DFT results

| formula | symmetry | theory | remark | result |
|---|---|---|---|---|
| Zn3Mg2STe4 | #160 | LDA | - | unit cell volume (hexagonal axes, 30 atoms) 838.9 Å³; volume per atom 27.96 Å³ |
| Ta5Nb | P4/mmm | MS-PBEl | - | unit cell volume 106.6 Å³; number of formula units Z 1 |
| W3CaO9 | #11 | r²SCAN+U | - | unit cell volume (Z = 2) 325.5 Å³ |
| Bi2BaF12 | #2 | r²SCAN+D3(BJ) | - | unit cell volume (15 atoms) 219.6 Å³ |
| Mg5SSeTe3 | #160 | GGA-PBEsol | - | unit cell volume (hexagonal axes, 30 atoms) 885.1 Å³ |
| Pb3BaSbSe2Br | #71 | r²SCAN | - | unit cell volume 543.0 Å³; number of formula units Z 2 |
| Ba3P2Se4O4 | #2 | r²SCAN | - | unit cell volume 601.1 Å³; number of atoms in the cell 26; volume per atom 23.12 Å³ |
| Nb3SiB | #63 | r²SCAN | - | unit cell volume 298.2 Å³; number of atoms in the cell 20 |
| SnGeBr4 | #52 | r²SCAN+rVV10 | - | unit cell volume (24 atoms) 805.9 Å³; volume per atom 33.58 Å³ |
| MgPbSSe | #123 | GGA-PBEsol | - | unit cell volume 94.18 Å³; number of atoms in the cell 4 |
| SrRhPt2Si2 | Cmmm | r²SCAN | - | unit cell volume 205.8 Å³; number of formula units Z 2; volume per atom 17.15 Å³ |
| La2MnIr3P4 | P-4m2 | HISS | - | unit cell volume 163.9 Å³; number of atoms in the cell 10 |
| Y3Sc2Sb3 | P63/mcm | r²SCAN+rVV10 | - | unit cell volume (16 atoms) 405.3 Å³ |
| Ru2W2CN | #6 | GGA-PBEsol | - | unit cell volume (Z = 1) 68.71 Å³ |
| cubic CdTe | #216 | PBEsol+D3(BJ) | - | unit cell volume (8 atoms) 265.6 Å³ |
| GaZn2SrSi | #107 | MS0 | - | unit cell volume 193.9 Å³; number of atoms in the cell 10 |
| Bi3S4 | #166 | r²SCAN+D3(BJ) | - | unit cell volume (hexagonal axes, Z = 3) 549.4 Å³ |
| pyrite-type PdAs2 | - | GGA-PBE | - | unit cell volume (12 atoms) 224.1 Å³; volume per atom 18.67 Å³ |
| Zn2NiRh | #123 | MACE-MPA-0 (machine-learned potential) | - | unit cell volume 52.29 Å³; number of atoms in the cell 4 |
| NiO2 | #58 | r²SCAN | - | unit cell volume 51.30 Å³; number of atoms in the cell 6 |
| CaGeTe2 | #6 | r²SCAN | - | unit cell volume (4 atoms) 125.0 Å³; volume per atom 31.24 Å³ |
| NbYSr2O6 | #225 | r²SCAN | - | unit cell volume 581.2 Å³; number of formula units Z 4; volume per atom 14.53 Å³ |
| Ca2Co2AgAuGe4 | C222 | HSE12s | not the ground state; doubtful | unit cell volume (Z = 2) 387.0 Å³ |
| Sr15NiGe16O48 | Imm2 | r²SCANh | - | unit cell volume 1739 Å³; number of atoms in the cell 160 |
| CaF2 | Fm-3m | LDA | - | unit cell volume (Z = 4) 151.1 Å³ |
| W | Im-3m | GGA-PBEsol | - | unit cell volume (2 atoms) 31.43 Å³ |
| Pd2SeS | #10 | r²SCAN+rVV10 | - | unit cell volume 887.5 Å³; number of formula units Z 12 |
| Ga2Ni2Mg | #164 | r²SCAN | - | unit cell volume (5 atoms) 71.70 Å³ |
| Ti2CaBaO6 | #121 | r²SCAN | - | unit cell volume 241.0 Å³; number of formula units Z 2 |
| PdCoBaAs2 | #119 | MACE-MPA-0 (machine-learned potential) | not the ground state | unit cell volume (10 atoms) 217.5 Å³ |
| fct PtCo | - | r²SCAN | - | unit cell volume (2 atoms) 26.70 Å³ |
| PbS2O6 | R-3 | r²SCANh | - | unit cell volume (hexagonal axes) 467.4 Å³; number of formula units Z 3 |